Simulation summary

* LuAg2 (No. 139): AM05 volume of the conventional unit cell (Z = 2) 117.5 Å³
* Sc2Ni2Zn (No. 71): DFT (r2SCAN) conventional cell volume 157.0 Å³, number of atoms in the cell 10, volume per atom 15.70 Å³